Calculations on Al2BaC2 in P-3m1 with r²SCANh yield a magnetic moment of 0.00 μB per formula unit. With r²SCAN, we obtain for Ag5Cu in P4/mmm a net moment of 0.00 μB/formula unit. With GGA-PBE, we obtain for AlMgSiN3 in Cc a total magnetic moment of 0.00 μB per formula unit. Calculations on Ca2FeC6N6 in P-31m with r²SCAN+rVV10 yield a net moment m per formula unit of 0.00 μB. Calculations on Sc2YGe in P21/m with r²SCAN (remark: the magnetic order is undecided) yield a total spin moment of 0.00 μB per formula unit. Calculations on Hf6SrN4S4 in P2/m with r²SCAN yield a total spin moment of 0.00 μB/formula unit. Calculations on URuGa in P-62m with AM05 yield a total spin moment of 1.33 μB/formula unit. With HSE, we obtain for digadolinium carbide in R-3m a net magnetic moment of 15.40 μB per formula unit. Calculations on CoTi in Pm-3m with rev-vdW-DF2 yield a magnetic moment of 0.65 μB per formula unit. With r²SCAN+U, we obtain for SrCuFe2O5 in Cmcm a total moment μ_tot of 0.00 μB per formula unit. With r²SCAN, we obtain for InHgRh3S2 in R-3m a net moment per formula unit of 0.00 μB. Calculations on ReMoAlO8 in P3m1 with r²SCAN yield a magnetic moment per formula unit of 0.00 μB. With HSE, we obtain for NiRb2Cl5 in I4mm a net moment of 1.00 μB/formula unit. Calculations on CuHf3S6 in P-31m with r²SCAN yield a total magnetic moment per formula unit of 0.00 μB. Calculations on ReFe4Co in P3 with r²SCAN yield a total magnetic moment of 0.00 μB per formula unit. With GGA-PBEsol, we obtain for Mn2TiSc in P4/mmm (remark: another spin order may be lower) a total moment μ_tot of 2.55 μB per formula unit. With GGA-PBEsol, we obtain for Ru3La6I2 in P-3m1 a net magnetic moment of 0.00 μB per formula unit. Calculations on PdRb6Ge2S8 in P-1 with rev-vdW-DF2 yield a net magnetic moment of 0.00 μB per formula unit. Calculations on LiGe2N3 in Cmc21 with HSE yield a total magnetic moment of 0.00 μB/formula unit. With r²SCAN, we obtain for AgCo7 in Fmm2 (remark: another spin order may be lower) a net magnetic moment of 12.48 μB/formula unit. With r²SCAN, we obtain for ZnCo3 in P4/mmm a magnetic moment per formula unit of 5.22 μB. With GGA-PBE, we obtain for AlLiSi2N4 in Cmc21 a magnetic moment per formula unit of 0.00 μB. With r²SCAN+U, we obtain for RuCoSbO6 in P42nm a total magnetic moment of 0.02 μB/formula unit. With r²SCAN, we obtain for NbRb2Cl6 in I4/mmm a total moment μ_tot of 0.00 μB per formula unit. Calculations on HgZn38PtTe40 in Pm with r²SCAN+rVV10 (remark: the magnetic order is undecided) yield a total spin moment of 0.00 μB per formula unit. With r²SCAN+U, we obtain for FrMnP4O12 in P21 a total moment μ_tot of 4.00 μB per formula unit. With r²SCAN+rVV10, we obtain for AlCaLiN2 in P21/c a net moment m per formula unit of 0.00 μB. Calculations on Li2SnSe2Cl2 in P-3m1 with r²SCAN yield a net moment of 0.00 μB/formula unit. With r²SCAN, we obtain for Ni2SnSe3 in P-3m1 a magnetic moment per formula unit of 0.00 μB. With r²SCAN, we obtain for K2ZrO4 in C2/c a magnetic moment per formula unit of 0.00 μB. Calculations on RbAg2VS4 in P2 with r²SCAN+rVV10 yield a net magnetic moment of 0.00 μB per formula unit. With GAM, we obtain for AuNiPd2 in P4/mmm (remark: other calculations of this phase find no net moment) a magnetic moment of 1.34 μB per formula unit.